compound, space group, theory, result
monoclinic zirconium silicate, P2, SevenNet-0+D3(BJ) (machine-learned potential), cell volume V (Z = 3) 306.1 Å³
tetragonal LuNiF6, P42/mcm, PBE+U, conventional cell volume (16 atoms) 187.4 Å³; volume per atom 11.71 Å³
rhombohedral CdGeCl6, R-3, optB88-vdW, "cell volume (hexagonal axes, Z = 3) 561.2 Å³"
rhombohedral Be2Zn3S3Se2, R3m, MACE-MPA-0+D3(BJ) (machine-learned potential), "cell volume V (hexagonal axes, 30 atoms) 557.1 Å³; volume per atom 18.57 Å³"
trigonal SrMgZn2In2, P-3m1, r2SCAN meta-GGA, unit cell volume 142.2 Å³; number of atoms in the cell 6
GeSi8C3, Cm, GFN1-xTB (tight binding), volume of the unit cell (Z = 2) 412.1 Å³
monoclinic aluminum phosphate, P21, r2SCAN meta-GGA, unit cell volume 184.0 Å³; number of formula units Z 2; volume per atom 15.33 Å³
cubic Ba2ScBiO6, Fm-3m, TPSS, unit cell volume 597.9 Å³; number of atoms in the cell 40
SmYO2S, P3m1, r2SCAN meta-GGA, unit-cell volume (Z = 1) 85.50 Å³
trigonal Ni2Al2O5, P-3, r²SCAN+U, volume of the unit cell (Z = 3) 240.8 Å³
zinc blende cadmium oxide, -, DFT (PBE), unit-cell volume 135.4 Å³; number of formula units Z 4
cubic YPt, Pm-3m, r²SCAN+rVV10, unit-cell volume (Z = 1) 41.70 Å³
monoclinic Y2HgTe4, Pm, r2SCAN meta-GGA, cell volume (Z = 1) 252.1 Å³
tetragonal NaLaHf2O6, P4/mmm, DFT (PBEsol), unit cell volume (Z = 1) 134.1 Å³
hexagonal Y4SnN2S, P-6m2, HSEsol, unit cell volume (Z = 1) 149.8 Å³
tetragonal SrNbNO2, P4/mmm, MACE-MPA-0 (machine-learned potential), unit-cell volume (Z = 1) 68.65 Å³
orthorhombic YNbF6, Imm2, r2SCAN meta-GGA, volume of the conventional unit cell (160 atoms) 2358 Å³
orthorhombic iron diboride, Pmmn, r2SCAN meta-GGA, unit-cell volume 45.60 Å³; number of atoms in the cell 6
α-strontium aluminate, -, rigid-ion Morse (force field), conventional cell volume 371.4 Å³; number of atoms in the cell 28; volume per atom 13.26 Å³
stannite Zn2CuGaSe4, -, PET-OMAD-S (machine-learned potential), volume of the conventional unit cell (Z = 2) 350.6 Å³; volume per atom 21.91 Å³
monoclinic barium superoxide, C2/c, r²SCAN+rVV10, unit cell volume 281.6 Å³; number of formula units Z 4
ZrNbN2, P4/mmm, DFT (PBE), unit cell volume (4 atoms) 45.80 Å³
skutterudite iridium triantimonide, -, RPBE, unit cell volume (Z = 8) 844.5 Å³; volume per atom 26.39 Å³
Ti2MoRu, Fm-3m, r²SCAN+rVV10+SOC, unit cell volume (Z = 4) 237.7 Å³; volume per atom 14.86 Å³